Simulation summary

Ag1 Ba6 O24 Sn8 Sr1 (No. 38); r²SCANh; net magnetic moment: 1.00 μB/formula unit
Nb3Au (Pm-3n); DFT-r2SCAN (remark: the magnetic order is undecided); net magnetic moment: 0.7 μB/formula unit
Rb2TcI6 (Fm-3m); DFT-r2SCAN; net magnetic moment: 0.00 μB/formula unit
In3 N5 Ti2 (No. 147); DFT-r2SCAN (remark: the magnetic order is undecided); net magnetic moment: 0.09 μB/formula unit
Ag1 Hf1 Rb1 Te3 (No. 11); DFT-r2SCAN; net magnetic moment: 0.00 μB/formula unit
H2 Nb8 Sb1 Sn5 V10 (No. 47); DFT-PBEsol; net magnetic moment: 0.00 μB/formula unit
C1 N1 Th2 (No. 166); DFT-r2SCAN; net magnetic moment: 0.00 μB/formula unit
Hf2MnS4 (C2/m); DFT-r2SCAN (remark: other calculations of this phase find no net moment); net magnetic moment: 4.08 μB/formula unit
Na3Y3TcO8 (R-3m); DFT-r2SCAN; net magnetic moment: 0.00 μB/formula unit
C1 N1 Ru1 W1 (No. 25); DFT (LDA); net magnetic moment: 0.00 μB/formula unit
As3 P1 Sn2 Zn2 (No. 5); DFT-r2SCAN; net magnetic moment: 0.00 μB/formula unit
KPd2As2 (I4/mmm); r²SCAN+rVV10; net magnetic moment: 0.00 μB/formula unit
Al1 Be1 Rh2 (No. 225); DFT-r2SCAN; net magnetic moment: 0.00 μB/formula unit
MgFeNi2C (P4/mmm); DFT (LDA); net magnetic moment: 0.00 μB/formula unit
Mg1 Ni1 O2 (No. 12); DFT-r2SCAN (remark: not the ground state); net magnetic moment: 0.00 μB/formula unit
As1 Pt1 Sc1 (No. 62); r²SCAN+rVV10; net magnetic moment: 0.00 μB/formula unit
Hg5 S12 Zn7 (No. 5); r²SCANh; net magnetic moment: 0.00 μB/formula unit
Ba2 Ir1 O6 Pt1 (No. 225); DFT-r2SCAN (remark: not the ground state; doubtful); net magnetic moment: 3.19 μB/formula unit
Mg2NiIrO6 (R3); r²SCAN+U (remark: the magnetic order is undecided); net magnetic moment: 0.00 μB/formula unit
Pd3 Pt3 V2 (No. 47); DFT-PBEsol; net magnetic moment: 0.00 μB/formula unit
Al1 Fe1 Sn1 (No. 107); DFT-PBEsol (remark: other calculations of this phase find no net moment); net magnetic moment: 1.00 μB/formula unit
B2 O4 V1 (No. 9); r²SCAN+U; net magnetic moment: 0.00 μB/formula unit
Ru1 Te2 Y3 (No. 12); DFT-r2SCAN; net magnetic moment: 0.00 μB/formula unit
Co4 Sn5 (No. 116); DFT-r2SCAN; net magnetic moment: 0.03 μB/formula unit
CoHf2Te2 (P63/mmc); r²SCAN+rVV10; net magnetic moment: 0.1 μB/formula unit
H8 Ni3 O12 P2 (No. 14); TPSSh (remark: another spin order may be lower); net magnetic moment: 6.0 μB/formula unit
Co2Ni3 (C2/m); PBEsol+SOC; net magnetic moment: 5.15 μB/formula unit
N5 Ti4 (No. 87); DFT-PBEsol; net magnetic moment: 0.00 μB/formula unit
B6 Nb4 Ta1 (No. 38); DFT-r2SCAN; net magnetic moment: 0.00 μB/formula unit
VTiSSe3 (P3m1); rev-vdW-DF2 (remark: another spin order may be lower); net magnetic moment: 0.94 μB/formula unit
Fe2 Lu3 Si3 (No. 63); DFT-r2SCAN; net magnetic moment: 0.00 μB/formula unit
Ag1 Cl6 Ge2 Li1 (No. 205); DFT-r2SCAN; net magnetic moment: 0.00 μB/formula unit